[vdW-DF-cx] Cs2HgCl4 (Pnma): cell volume V (28 atoms) = 985.3 Å³
[r2SCAN+rVV10] La7BiO12 (Pa-3): cell volume V = 1447 Å³, number of atoms in the cell = 80, volume per atom = 18.09 Å³
[GGA-PBE] Ni2Si (Fm-3m): cell volume V (Z = 4) = 150.5 Å³
[MACE-MPA-0 (machine-learned potential)] PbCdSTe (R3m): cell volume V (hexagonal axes, Z = 6) = 671.1 Å³
[PET-OMAD-S (machine-learned potential)] γ-TiCu: cell volume V = 55.27 Å³, number of atoms in the cell = 4
[r²SCAN] Zr2NiGe (P2_1/m): cell volume V = 143.4 Å³, number of formula units Z = 2
[EAM (force field)] FePt9Cu2 (P4/mmm): cell volume V = 167.0 Å³, number of atoms in the cell = 12, volume per atom = 13.92 Å³
[r2SCAN+rVV10] Na2WS4 (I-42m): cell volume V (Z = 2) = 352.9 Å³
[r²SCAN] Ga2Al2As3Sb (Cmm2): cell volume V = 389.5 Å³, number of formula units Z = 2
[r²SCAN] CdSnZn2Te4 (I-4): cell volume V (Z = 2) = 545.0 Å³, volume per atom = 34.06 Å³
[GGA-PBEsol] Co3Cd2B2 (Cmmm): cell volume V (Z = 2) = 158.0 Å³, volume per atom = 11.28 Å³
[r²SCAN] Cu3Li (Pm-3m): cell volume V (4 atoms) = 46.36 Å³, volume per atom = 11.59 Å³